Computed values

| Formula | Space group | Functional | Remark | Result |
|---|---|---|---|---|
| orthorhombic scandium(III) selenide | No. 70 | r2SCAN | - | unit cell volume 1939 Å³; number of atoms in the cell 80; volume per atom 24.24 Å³ |
| tetragonal Ba5Ga | No. 123 | optPBE-vdW | - | unit cell volume 311.9 Å³; number of atoms in the cell 6 |
| ZrTiH2 | Pmmm | PBE | - | unit cell volume 46.35 Å³; number of formula units Z 1 |
| rhombohedral AgNaSn2Br6 | No. 146 | r2SCAN | - | unit cell volume (hexagonal axes) 1007 Å³; number of formula units Z 3 |
| trigonal WSeTe | No. 164 | PBE+D3(BJ) | - | unit cell volume (Z = 2) 132.0 Å³ |
| tetragonal Ta2Ru2Al | No. 127 | PBEsol | - | unit cell volume 161.9 Å³; number of atoms in the cell 10 |
| orthorhombic Ce3UB3C5 | No. 25 | PBEsol | - | unit cell volume 148.5 Å³; number of formula units Z 1 |
| monoclinic TaSnS4 | No. 10 | PBE+D3(BJ) | - | unit cell volume 127.8 Å³; number of formula units Z 1; volume per atom 21.31 Å³ |
| monoclinic K3Co2BiO6 | No. 12 | SevenNet-l3i5 (machine-learned potential) | not the ground state | unit cell volume 345.0 Å³; number of formula units Z 2; volume per atom 14.38 Å³ |
| PbSiTeO6 | P-6c2 | PBEsol | - | unit cell volume (18 atoms) 235.5 Å³ |
| rhombohedral LaCuPCl | No. 160 | revPBE | - | unit cell volume (hexagonal axes) 402.6 Å³; number of atoms in the cell 12 |
| orthorhombic Na2ZnSn2S6 | No. 43 | HSE06 | - | unit cell volume 2302 Å³; number of atoms in the cell 88; volume per atom 26.16 Å³ |